Calculated properties

DFT-PBEsol predicts that WRu2Ag in Cmcm has a ΔEf of 0.3 eV atom⁻¹.
DFT-PBEsol predicts that rhombohedral LiAg3TiSe3S in No. 160 has a mean electronic dielectric constant ε∞ of 6.722 and a directionally averaged long-wavelength refractive index of 2.593.
DFT-r2SCAN gives a (1 0 0) slab of tetragonal HfTiTa2Ge2 in No. 107 (slab thickness = 5.7 Å) an electron work function of 4.0 eV.
SOGGA11 gives Ga2NP in Pmn21 a volume per atom of 15 Å^3/atom.
DFT-r2SCAN gives a (1 1 1) slab of cubic NbCoRuZn in No. 216 (terminated by Zn over Ru) an electron work function of 4.5 eV.
DD-RSH-CAM predicts that cubic Cs3TaS4 in No. 217 (keeping the Tl3TaS4 lattice) has a calculated electronic band gap of 4.5 eV.
r2SCAN + SOC predicts that tetragonal NbVCu2Ge4 in No. 99 has a mL(V) with spins along the c direction of -0.003 μ_B and an orbital magnetic moment of vanadium with spins along the a axis of -0.002 μ_B.
r2SCAN+rVV10 predicts that monoclinic C13H22O in No. 4 has a ΔEf of -0.2 eV atom⁻¹.
DFT-r2SCAN predicts that monoclinic Pd3Au2Sb2 in No. 12 has a L* value of 79, an a* value of 2, a colour coordinate b* of 1 and a chroma C* of 2.
r2SCAN+U gives orthorhombic BaMn3(PO4)3 in No. 74 a specific heat at constant volume at 298 K of 0.553 kJ/(kg K).
r2SCAN+rVV10 predicts that rhombohedral MgCdSeS in No. 160 (at a temperature of 300 K) has a frequency ω at which the normalized cumulative κL reaches 50% of 51 cm-1 and a frequency ω at which the normalized cumulative κL reaches 90% of 143 cm-1.
DFT-r2SCAN predicts that tetragonal CuAu6In in No. 123 has a Re(ε) at 633 nm of -9.0 and an ε2 at 633 nm of 3.9.
DFT-PBEsol predicts that monoclinic V4Ni in No. 12 has a volume per atom of 12 Å^3/atom.
DFT-r2SCAN gives tetragonal MgHgZn2Se4 in No. 115 (biaxially strained by -4.5% in the (001) plane, cell otherwise fixed) (remark: without LO-TO splitting) a highest optical phonon frequency at Γ of 364 cm-1.
DFT-PBEsol gives hexagonal strontium nickelate in No. 194 an electron band mass of 1.22 m₀.
DFT-r2SCAN gives monoclinic barium calcium carbonate (BaCa(CO3)2) in No. 11 a conduction-band Fröhlich electron–phonon coupling constant of 6.02, a hole Fröhlich parameter αh of 8.32 and an average LO phonon energy of 46 meV.
r2SCAN+rVV10 gives monoclinic Zn2(O2)F4 in No. 12 an electron band mass of 6.30 m₀.
r2SCAN+rVV10 predicts that amorphous Si62P30Y8 oxide (remark: a learned potential made the glass) has a harmonic specific heat at 100 K of 0.259 kJ/(kg K), a harmonic specific heat at 150 K of 0.398 kJ/(kg K), a harmonic specific heat at 200 K of 0.514 kJ/(kg K), a harmonic specific heat at 250 K of 0.610 kJ/(kg K), a harmonic specific heat at 300 K of 0.691 kJ/(kg K) and a harmonic specific heat at 400 K of 0.815 kJ/(kg K).
DFT-PBEsol gives tetragonal Cr8Sn in No. 139 (keeping the Fe8Sn lattice) a DOS within ~0.2 eV of EF of 1.402 states/eV per atom.
BLYP predicts that the (100) surface of Pb4Se3Te in P21/m (10.1 Å film) (remark: doubtful: the cells may differ in a second way, such as a distortion that only some of them made, so their differences needn't come from the stated change) has a surface electron affinity of 3.1 eV.
DFT-HSE06 predicts that orthorhombic Sr2Pt2Si5Ge in No. 38 has a ΔEf of -0.7 eV atom⁻¹.
r2SCAN with HSE06 band edges predicts that Si replacing Al in cubic barium aluminum niobate (Ba2AlNbO6) in No. 225 (remark: further charges may be stable) has a (1+/0) level relative to the valence band maximum of 3.87 eV.
G₀W₀@r2SCAN predicts that K2CuNbS4 in Fddd (on the r2SCAN+rVV10 structure) has a calculated electronic band gap of 3.2 eV.
DFT-r2SCAN gives La3TaO7 in P-1 a root-mean-square displacement of oxygen atoms along a at 298 K of 0.083 Å, an rms displacement u_rms of O along [010] at T = 298 K of 0.092 Å and a 298 K rms displacement ⟨u_c²⟩^(1/2) of oxygen atoms of 0.086 Å.
HSE12s predicts that a (0 0 1) slab of monoclinic VSi2O6 in No. 15 (slab thickness = 7.5 Å) has a magnetic moment of 0.1 Bohr magnetons per atom.
DFT-r2SCAN predicts that trigonal Ti2Ni4Al3 in No. 164 has a DOS(EF) of 0.62 per eV per atom.
DFT-r2SCAN predicts that the Ba–Mg antisite pair in monoclinic Ba2Mg3F10 in No. 12 (charge: 0) (remark: ends as another defect, in which an exchanged atom lies far from the site that it was given) has a formation energy of a pair of neighbouring anti-site defects of 2.80 eV.
DFT-r2SCAN gives Co3Ir in Imm2 a μ_0M_s of 1.48 T and a spin polarization at the Fermi level of -37 %.
r2SCAN+rVV10 predicts that a TiSi2(001) (Fddd)/GaGeTe(0001) (R-3m) stack (remark: this method failed a lab check: work of separation) has a work of separation (WoS) of 0.518 J/m^2.
DFT-r2SCAN gives LaIrP in P213 a La quadrupolar asymmetry parameter ηQ of 0.00, a main component Vzz of the EFG tensor at P of -0.44 ×10²¹ V/m² and a P quadrupolar asymmetry parameter ηQ of 0.00.
r2SCAN with HSE06 band edges predicts that N on O's site in SrY2O4 in Fd-3m has a zero-phonon line for electron capture in charge state 0 of 3.01 eV, an average phonon energy for electron capture in charge state 0 of 45 meV and an Eem (radiative e⁻ capture, initial charge 0) of 1.95 eV.
DFT-PBEsol predicts that AgZn5 in I4/mcm has a volume per atom of 16 Å^3/atom.